First-principles data

Formula; Space group; Functional; Remark; Result
V3Ta5; P4/mmm; WC; -; DOS within ~0.2 eV of EF 1.619 states/eV per atom
MgTaRuRh; F-43m; r2SCAN; -; "plasma frequency 1.7 eV; Fermi velocity vF (rms) 0.46 ×10⁶ m/s; ħω_ln 19 meV; coupling-weighted RMS phonon energy 22 meV; product λ⟨ω²⟩ of electron-phonon coupling strength and mean-square phonon energy 18 meV²; phonon energy at 50% of the integrated e-ph coupling strength λ 21 meV"
ZrSe3 (zirconium triselenide); P21/m; r²SCAN+rVV10; -; "C44 18.3 GPa; C55 8.7 GPa; C66 26.5 GPa; C15 -0.2 GPa; C25 0.3 GPa; C35 1.1 GPa"
glassy As20Te80; -; r²SCAN+rVV10; "a learned potential made the glass; its conductivities tend to be high"; "Cahill-Pohl lower limit to the thermal conductivity at 300 K 0.23 W/(m K); high-temperature limit of the Cahill-Pohl minimum thermal conductivity 0.23 W/(m K); P-wave velocity VP 2.18 km s⁻¹; transverse sound speed cT 1.14 km s⁻¹"
AgCu2SbS4; I-42m; the study of doping limits (r²SCAN, against HSE06's band edges); -; "n-type doping limit (E_CBM − EF) 0.03 eV; p-type Fermi-level pinning energy above the valence-band maximum -0.72 eV"
Ti2WAl5; Pmm2; HSE06; -; frequency of the lowest Γ-point optical mode (negative values denote imaginary frequencies) 149.8 cm⁻¹
nickel monoaluminide (110) (Pm-3m)/lead titanate (100) (Pm-3m); -; r²SCAN+rVV10; this method failed a lab check: work of separation; W_sep 1.39 J m-2
Cu2BeSnTe4; I-4; r2SCAN; -; bulk modulus B0 54 GPa
Tb2Al; Pnma; r2SCAN; -; "optical dielectric constant (real part, 633 nm) -0.07; ε″(633 nm) 19"
Sr6AsP3; Cm; PBEsol+D3; -; effective mass of electrons 0.43 m_e
monolayer HfSe2 on Mo(110); -; r²SCAN+rVV10; -; "energy per unit area to separate the interface into unrelaxed slabs 1.44 J m-2; interlayer distance 2.37 Å; contact work function 4.65 eV; vacuum-level shift ΔE_vac upon sheet adsorption 0.174 eV"
Sr4Au4Bi3Sb; P-43m; r2SCAN; -; cell volume per atom 29.9 Å³ per atom